Calculated properties

compound; symmetry; system; method; remark; result
R3m BaTiO3(11-20) on Fm-3m CaO(100); -; -; r2SCAN+rVV10 with HSE06 band edges; -; "valence offset (film less substrate) -1.38 eV; conduction offset (film less substrate) -3.02 eV"
Y2HfPt4Ga3; P-4m2; -; DFT (r2SCAN); -; "width of hyperbolic range 0.00 eV; mean interband ε2 from 800 to 2500 nm 35"
sodalite-type Mg4P6N12S; -; -; hybrid DFT (HSE06); -; calculated band gap 6.35 eV
Ba2CaRuO6; Fm-3m; -; DFT (r2SCAN); -; "field gradient Vzz (Ca) 0.00 ×10²¹ V/m²; field gradient Vzz (Ru) 0.00 ×10²¹ V/m²; field gradient Vzz (O) 3.69 ×10²¹ V/m²; field gradient's asymmetry (O) 0.00; quadrupole coupling size (O) 2.29 MHz"
Bi4RhGe5O18; Pm; -; DFT (r2SCAN); -; "largest atomic moment 1.32 μB; magnetisation 0.08 T"
HfTaGa; Fmmm; -; DFT (r2SCAN); -; energy of formation -0.42 eV/atom
CB4Cl6O; R3m; applied [11-20]–[0001] shear of +1.5%; DFT (LDA); -; "energy relative to the unstrained cell 0.053 meV/atom; shear stress 0.059 GPa"
alpha-quartz-type boron arsenate; -; p-type conduction; HSE06 + spin-orbit coupling; The holes are so heavy that they may hop rather than move in bands, which the calculation assumes; "Seebeck coefficient at 300 K (doping 1e+18 per cm³) 808 μV/K; Seebeck coefficient at 300 K (doping 1e+19 per cm³) 610 μV/K; Seebeck coefficient at 300 K (doping 1e+20 per cm³) 412 μV/K; Seebeck coefficient at 300 K (doping 1e+21 per cm³) 216 μV/K"
Na2Yb2B2TeO10; P21/c; -; DFT (r2SCAN); -; "mean Bader basin volume (Na) 8.6 Å³; mean Bader basin volume (Yb) 12.2 Å³; mean Bader basin volume (B) 1.5 Å³; mean Bader basin volume (Te) 8.5 Å³; mean Bader basin volume (O) 14.7 Å³"
MnRh3; Pmmn; -; DFT (r2SCAN); -; net moment 0.00 μB/atom
AgCu5; Cmmm; (010) surface, 21.9 Å film; HISS; -; calculated band gap 0.00 eV
Hf2W7; P-3m1; (0001) plane strained biaxially by -2%; PET-OMAD-S (machine-learned potential); -; volume 16.2 Å³/atom
NdScSb (101); I4/mmm; Nd-terminated, with Sc beneath; r2SCAN+rVV10; -; work function 3.20 eV
MgCdTe2; Pmc21; Mg migration by the interstitial mechanism, charge: 2, path: the easiest; r2SCAN+rVV10 on a learned potential's paths; -; migration barrier 0.42 eV
Al2MnWO8; Cmmm; -; PBEsol+DMFT; -; "largest lasting moment of a d shell in the paramagnet 2.952 μB; largest instantaneous moment of a d shell 3.153 μB"
Ag2ZnCl4; I-42m; -; hybrid DFT (HSE06); -; "calculated smallest direct gap 3.929 eV; hole mass (harmonic mean over directions) 1.229 m_e"
ZnGaON; P1; -; DFT (r2SCAN); -; "mean Bader basin volume (Zn) 10.6 Å³; mean Bader basin volume (Ga) 9.3 Å³; mean Bader basin volume (O) 13.1 Å³; mean Bader basin volume (N) 13.8 Å³"
NbPd7; C2/m; spin-orbit: if heavy; isotropic Eliashberg theory in r2SCAN; -; superconducting temperature by isotropic Eliashberg theory 0.0 K
MgSb2Te4; R-3m; -; r2SCAN + spin-orbit coupling; The undoped crystal's own electrons and holes change the coefficient by 10 μV/K or more up to 10¹⁸ per cm³ at 600 K and up to 10¹⁹ at 900 K, and the second set's often at heavier doping and lower temperature too. Those values, of which some even have their sign reversed, hang on the gap, and on giving electrons and holes the same relaxation time. r2SCAN usually makes a gap too narrow. HSE06 gives these bands a gap of 0.48 eV; "undoped conductivity over relaxation time (a, 300 K) 0.0012 ×10¹⁸ per Ω m s; undoped conductivity over relaxation time (a, 600 K) 0.097 ×10¹⁸ per Ω m s; undoped conductivity over relaxation time (a, 900 K) 0.63 ×10¹⁸ per Ω m s; undoped conductivity over relaxation time (c, 300 K) 0.00039 ×10¹⁸ per Ω m s; undoped conductivity over relaxation time (c, 600 K) 0.035 ×10¹⁸ per Ω m s; undoped conductivity over relaxation time (c, 900 K) 0.27 ×10¹⁸ per Ω m s"
LuMoO4F; P-1; -; DFT (r2SCAN); doubtful; hole mass (harmonic mean over directions) 6.006 m_e
NaTi5Se8; C2/m; -; DFT (r2SCAN); -; "magnetisation 0.15 T; spin polarisation at Fermi level 36 %"
α-quartz germanium oxide; -; vacancy on the germanium sublattice neighboring phosphorus substituting for germanium; DFT (r2SCAN); "P_Ge–v_Ge(-3) may not be converged; P_Ge–v_Ge can rearrange into a lower defect; v_Ge(-4) may not be converged; v_Ge can rearrange into a lower defect"; binding energy (positive if they attract) (P_Ge(+1) + v_Ge(-4) → P_Ge–v_Ge(-3)) 2.69 eV
ordered Cd0.25Zn0.75Se; P-4m2; free carriers (electrons); r2SCAN + spin-orbit coupling; -; "Seebeck coefficient at 900 K (doping 1e+18 per cm³) -373 μV/K; Seebeck coefficient at 900 K (doping 1e+19 per cm³) -188 μV/K; Seebeck coefficient at 900 K (doping 1e+20 per cm³) -65 μV/K"
Hf2NiPt9; P4/mmm; -; DFT (r2SCAN); -; density 19.3 g/cm³